{"compound": "Sn4GeTe4Se", "space_group": "R3m", "method": "r2SCAN with spin–orbit coupling", "remark": "The undoped crystal's own electrons and holes change the coefficient by 10 μV/K or more up to 10¹⁸ per cm³ at 300 K, up to 10¹⁹ at 600 K and up to 10²⁰ at 900 K, and the second set's often at heavier doping and lower temperature too. Those values, of which some even have their sign reversed, hang on the gap, and on giving electrons and holes the same relaxation time. r2SCAN usually makes a gap too narrow. HSE06 gives these bands a gap of 0.17 eV", "undoped Seebeck coefficient at 300 K in the density-of-states scattering model [μV K⁻¹]": 52, "undoped Seebeck coefficient at 600 K in the density-of-states scattering model [μV K⁻¹]": 60, "undoped Seebeck coefficient at 900 K in the density-of-states scattering model [μV K⁻¹]": 57}
{"compound": "Rb₂LaNpS₄", "space_group": "No. 10", "method": "r2SCAN+rVV10", "electron effective mass at 7° from [101] [m₀]": 0.62, "electron effective mass along the b axis [m₀]": 0.64, "electron effective mass at 2° from [10−1] [m₀]": 1.1}
{"compound": "LiFeP", "space_group": "P4/nmm", "method": "r2SCAN meta-GGA", "mean atomic volume [Å³/atom]": 14.0}
{"compound": "TlLaGeSe₄", "space_group": "No. 61", "system": "V_La", "method": "r2SCAN+rVV10 with HSE06 band edges", "remark": "further charges may be stable", "(−1/+1) defect level above the top of the valence band [eV]": 0.27, "(−1/+1) defect level below the bottom of the conduction band [eV]": 1.72, "(−3/−1) defect level above the top of the valence band [eV]": 0.88, "(−3/−1) defect level below the bottom of the conduction band [eV]": 1.11}
{"compound": "Sc₄Ni₂RhIn", "space_group": "No. 166", "method": "r2SCAN meta-GGA", "⟨V_Bader⟩(Sc) [Å3]": 11.2, "⟨V_Bader⟩(Ni) [Å3]": 21.2, "⟨V_Bader⟩(Rh) [Å3]": 26.5, "⟨V_Bader⟩(In) [Å3]": 27.2}
{"compound": "Li₂TlNbS₄", "space_group": "No. 121", "method": "r2SCAN shifted to the HSE06 gap", "long-wavelength limit of the optical refractive index n∞": 2.49, "high-frequency relative permittivity": 6.22, "refractive index at 589 nm": 2.82, "zero-frequency electronic birefringence Δn(0)": 0.076, "birefringence (λ = 589 nm)": 0.205, "threshold energy for direct absorption of 1 per micrometer [eV]": 2.44}
{"compound": "CdIn₂GeN₄", "space_group": "No. 121", "method": "r2SCAN meta-GGA", "bulk modulus B [GPa]": 150}
{"compound": "Ba₂Zn₂As₂O", "space_group": "No. 12", "method": "r2SCAN meta-GGA", "5p-projected electron count per Ba site in the occupied bands": 5.9, "centre of gravity of the occupied Ba 5p states with respect to the top of the valence band [eV]": -13.28, "3d-projected electron count per Zn site in the occupied bands": 10, "centre of gravity of the occupied Zn 3d states with respect to the top of the valence band [eV]": -6.87, "4s-projected electron count per As site in the occupied bands": 1.8, "centre of gravity of the occupied As 4s states with respect to the top of the valence band [eV]": -10.16}
{"compound": "CaCoRhSi₂", "space_group": "No. 119", "method": "r2SCAN meta-GGA", "G [GPa]": 85.0, "Young modulus [GPa]": 208, "Poisson ratio": 0.22, "ρ [g/cm³]": 5.45, "hydrostatic bulk modulus [GPa]": 124, "universal anisotropy index (5G_V/GR + KV/KR − 6)": 0.20}
{"compound": "TiFePt₂", "space_group": "No. 139", "method": "optB86b-vdW", "net magnetic moment μ [μB per atom]": 0.59}
{"compound": "La2Zn7In", "space_group": "P-4m2", "method": "r2SCAN meta-GGA", "ħω_p,a [eV]": 4.9, "plasma frequency ωp along c [eV]": 3.9}
{"compound": "Ca2NiCu4Ga3", "space_group": "P-4m2", "method": "r2SCAN meta-GGA", "second-order elastic constant C11 [GPa]": 101, "second-order elastic constant C12 [GPa]": 64.8, "second-order elastic constant C13 [GPa]": 81.6, "second-order elastic constant C33 [GPa]": 116, "second-order elastic constant C44 [GPa]": 27.5, "second-order elastic constant C66 [GPa]": 27.8}